Within PBEsol+DMFT, Pd₅AuIn₄ [P4/mmm, tetragonal] (ε_biax = +3% in the (100) plane) is found to have an electronic heat capacity coefficient γ of 8.45 mJ/(mol K²).
Within PBEsol+DMFT, VAlC₂ [P3m1, trigonal] is found to have an electronic heat capacity coefficient γ of 3.204 mJ/(mol K²).
Within PBEsol+DMFT, a (001) thin film of Ag₂Cu₃Al (thickness t ≈ 13 Å (ordered-cell indices), Ni substitution at the outermost Ag sites) is found to have an electronic heat capacity coefficient γ of 10.470 mJ/(mol K²).
WNi₂Pt₂ [C2/m, monoclinic] was studied in PBEsol+DMFT, where its electronic heat capacity coefficient γ equals 9.635 mJ/(mol K²).
V₂WPt₅ [Pbam, orthorhombic] was studied in r2SCAN meta-GGA, where its energy above hull equals 72 meV/atom, its cohesive energy equals 6.17 eV/atom, its states at Fermi level equals 0.84 per eV per atom, its unenhanced Sommerfeld coefficient equals 15.84 mJ/(mol K²), its density equals 17.64 g/cm³ and its formation energy with spin-orbit coupling equals -0.444 eV/atom.
V₃Te [Pm3̄n, cubic] was studied in r2SCAN+rVV10, harmonic, where its ratio of the lowest phonon gap's upper edge to its lower (1 if there is no gap) by r2SCAN equals 1.1, its zero-point energy by r2SCAN equals 41.6 meV per atom and its vibrational entropy at 298 K by r2SCAN equals 102.8 J/(mol K).
VAuGa [P2₁/m, monoclinic] was studied in r2SCAN meta-GGA, where its energy above hull equals 3 meV/atom, its cohesive energy equals 3.88 eV/atom, its states at Fermi level equals 0.38 per eV per atom, its unenhanced Sommerfeld coefficient equals 2.70 mJ/(mol K²), its density equals 11.25 g/cm³ and its formation energy with spin-orbit coupling equals -0.246 eV/atom.
CoAu2Sn6 [P21/c] was studied in r2SCAN meta-GGA, where its energy above hull equals 118 meV/atom, its cohesive energy equals 3.41 eV/atom, its states at Fermi level equals 0.47 per eV per atom, its unenhanced Sommerfeld coefficient equals 9.99 mJ/(mol K²), its density equals 9.48 g/cm³ and its formation energy with spin-orbit coupling equals 0.053 eV/atom.
Within r2SCAN meta-GGA, Y₄PdTe [Pnma, orthorhombic] is found to have an energy above hull of 35 meV/atom, a cohesive energy of 4.63 eV/atom, a states at Fermi level of 0.60 per eV per atom, an unenhanced Sommerfeld coefficient of 8.46 mJ/(mol K²), a density of 6.01 g/cm³ and a formation energy with spin-orbit coupling of -0.821 eV/atom.
CoNi₂PdN [P4/mmm, tetragonal] was studied in r2SCAN meta-GGA, where its energy above hull equals 1 meV/atom, its cohesive energy equals 4.60 eV/atom, its states at Fermi level equals 0.82 per eV per atom, its unenhanced Sommerfeld coefficient equals 9.60 mJ/(mol K²) and its density equals 9.14 g/cm³.
Within r2SCAN meta-GGA, TmMgIn [P6̄2m, hexagonal] is found to have an energy above hull of 0.0 meV/atom, a states at Fermi level of 0.13 per eV per atom, an unenhanced Sommerfeld coefficient of 0.90 mJ/(mol K²) and a density of 6.96 g/cm³.
Fe₇Co [Im3̄m, cubic] was studied in r2SCAN meta-GGA, where its vibrational entropy (50 K) equals 8.0 J/(mol K), its vibrational entropy (100 K) equals 44.8 J/(mol K), its vibrational entropy (200 K) equals 134.4 J/(mol K), its vibrational entropy (298 K) equals 202.4 J/(mol K), its vibrational entropy (600 K) equals 334.4 J/(mol K) and its vibrational entropy (1000 K) equals 434.4 J/(mol K).
Within r2SCAN meta-GGA, MgGa₄Al₃ [Pmma, orthorhombic] is found to have an energy above hull of 115 meV/atom, a cohesive energy of 2.93 eV/atom, a states at Fermi level of 0.35 per eV per atom, an unenhanced Sommerfeld coefficient of 6.56 mJ/(mol K²) and a density of 4.67 g/cm³.
Mg₅Hg₃ [P6₃/mcm, hexagonal] was studied in r2SCAN meta-GGA, where its energy above hull equals 0.0 meV/atom, its cohesive energy equals 1.47 eV/atom, its states at Fermi level equals 0.26 per eV per atom, its unenhanced Sommerfeld coefficient equals 4.96 mJ/(mol K²), its density equals 6.96 g/cm³ and its formation energy with spin-orbit coupling equals -0.281 eV/atom. In the lab, it shows a formation enthalpy of -217 kJ/mol for Mg5Hg3, or -0.281 eV/atom (298 K, Knudsen effusion mass spectrometry).
Ru₂BiO₆ [P3̄1m, trigonal] (ε_biax = +1% in the (0001) plane) was studied in PBEsol+DMFT, where its electronic heat capacity coefficient γ equals 64.350 mJ/(mol K²).
Within r2SCAN+rVV10, ZrSe₂S [P2₁/m, monoclinic] is found to have an isochoric heat capacity (50 K) of 26.8 J/(mol K), an isochoric heat capacity (100 K) of 59.6 J/(mol K), an isochoric heat capacity (200 K) of 84.8 J/(mol K), an isochoric heat capacity (298 K) of 92.4 J/(mol K), an isochoric heat capacity (600 K) of 97.6 J/(mol K) and an isochoric heat capacity (1000 K) of 99.2 J/(mol K).
Within r2SCAN+rVV10, AuSn4Sb2 [C2/m] is found to have an energy above hull of 98 meV/atom, a cohesive energy of 3.28 eV/atom, a states at Fermi level of 0.34 per eV per atom, an unenhanced Sommerfeld coefficient of 5.60 mJ/(mol K²), a density of 7.58 g/cm³ and a formation energy with spin-orbit coupling of 0.039 eV/atom.
MnIrPtGa [I4̄m2, tetragonal] was studied in r2SCAN meta-GGA, where its energy above hull equals 9 meV/atom, its cohesive energy equals 5.33 eV/atom, its states at Fermi level equals 0.20 per eV per atom, its unenhanced Sommerfeld coefficient equals 1.92 mJ/(mol K²), its density equals 14.93 g/cm³ and its formation energy with spin-orbit coupling equals -0.587 eV/atom.
Within r2SCAN+rVV10, Sr₂Ag₄GeSb₃ [P4̄m2, tetragonal] is found to have an energy above hull of 65 meV/atom, a cohesive energy of 3.36 eV/atom, a states at Fermi level of 0.24 per eV per atom, an unenhanced Sommerfeld coefficient of 5.7 mJ/(mol K²), a density of 7.05 g/cm³ and a formation energy with spin-orbit coupling of -0.458 eV/atom.
Within r2SCAN meta-GGA, Ni₂SeS [Cmm2, orthorhombic] is found to have an energy above hull of 91 meV/atom, a cohesive energy of 4.02 eV/atom, a states at Fermi level of 1.01 per eV per atom, an unenhanced Sommerfeld coefficient of 9.56 mJ/(mol K²) and a density of 5.45 g/cm³.
lead antimonate (Pb2Sb2O7) [Ima2, orthorhombic] was studied in r2SCAN meta-GGA, where its vibrational entropy (50 K) equals 33 J/(mol K), its vibrational entropy (100 K) equals 87 J/(mol K), its vibrational entropy (200 K) equals 187 J/(mol K), its vibrational entropy (298 K) equals 266 J/(mol K), its vibrational entropy (600 K) equals 434 J/(mol K) and its vibrational entropy (1000 K) equals 570 J/(mol K).
Within r2SCAN meta-GGA, Mn₂NbGa [Fm3̄m, cubic] is found to have an energy above hull of 51 meV/atom, a cohesive energy of 4.13 eV/atom, a states at Fermi level of 0.59 per eV per atom, an unenhanced Sommerfeld coefficient of 5.56 mJ/(mol K²) and a density of 7.55 g/cm³.
Within r2SCAN meta-GGA, AgZnAl₁₄ [Amm2, orthorhombic] is found to have an energy above hull of 36 meV/atom, a cohesive energy of 3.39 eV/atom, a states at Fermi level of 0.36 per eV per atom, an unenhanced Sommerfeld coefficient of 13.4 mJ/(mol K²) and a density of 3.58 g/cm³.
KZn₄(BO₃)₃ [P2/c, monoclinic] was studied in r2SCAN meta-GGA, where its isochoric heat capacity (50 K) equals 71 J/(mol K), its isochoric heat capacity (100 K) equals 144 J/(mol K), its isochoric heat capacity (200 K) equals 231 J/(mol K), its isochoric heat capacity (298 K) equals 286 J/(mol K), its isochoric heat capacity (600 K) equals 366 J/(mol K) and its isochoric heat capacity (1000 K) equals 400 J/(mol K).
Within r2SCAN meta-GGA, La₂Ni₄PdGe₃ [P4̄m2, tetragonal] is found to have an energy above hull of 38 meV/atom, a cohesive energy of 4.85 eV/atom, a states at Fermi level of 0.73 per eV per atom, an unenhanced Sommerfeld coefficient of 17.3 mJ/(mol K²) and a density of 8.10 g/cm³.
BaMg₂Si₂ [I4/mmm, tetragonal] was studied in r2SCAN meta-GGA, where its vibrational entropy (50 K) equals 12.5 J/(mol K), its vibrational entropy (100 K) equals 44.5 J/(mol K), its vibrational entropy (200 K) equals 105.5 J/(mol K), its vibrational entropy (298 K) equals 149.5 J/(mol K), its vibrational entropy (600 K) equals 232.5 J/(mol K) and its vibrational entropy (1000 K) equals 295.5 J/(mol K).
O3-type sodium titanium disulfide (NaTiS2) was studied in PBEsol+DMFT, where its electronic heat capacity coefficient γ equals 11.076 mJ/(mol K²).
ScAgGa₂ [P4/mmm, tetragonal] was studied in r2SCAN meta-GGA, where its energy above hull equals 71 meV/atom, its cohesive energy equals 3.54 eV/atom, its states at Fermi level equals 0.46 per eV per atom, its unenhanced Sommerfeld coefficient equals 4.32 mJ/(mol K²) and its density equals 6.93 g/cm³.
Within r2SCAN meta-GGA, Y₂AlGe [Amm2, orthorhombic] is found to have an energy above hull of 19 meV/atom, a cohesive energy of 4.73 eV/atom, a states at Fermi level of 0.34 per eV per atom, an unenhanced Sommerfeld coefficient of 3.16 mJ/(mol K²) and a density of 4.84 g/cm³.
CaS3O10 [P21/c] was studied in r2SCAN meta-GGA, where its isochoric heat capacity (50 K) equals 50 J/(mol K), its isochoric heat capacity (100 K) equals 105 J/(mol K), its isochoric heat capacity (200 K) equals 176 J/(mol K), its isochoric heat capacity (298 K) equals 223 J/(mol K), its isochoric heat capacity (600 K) equals 294 J/(mol K) and its isochoric heat capacity (1000 K) equals 325 J/(mol K).
Within r2SCAN+rVV10, quasi-harmonic to first order, at constant pressure, with the electrons' part, if any, stannite Cu2ZnSiTe4 [I-42m] is found to have a heat capacity at constant pressure at 300 K by r2SCAN of 191.2 J/(mol K).
Within r2SCAN meta-GGA, AgSb [C2/m] is found to have an energy above hull of 111 meV/atom, a cohesive energy of 2.60 eV/atom, a states at Fermi level of 0.28 per eV per atom, an unenhanced Sommerfeld coefficient of 1.32 mJ/(mol K²), a density of 7.83 g/cm³ and a formation energy with spin-orbit coupling of 0.114 eV/atom.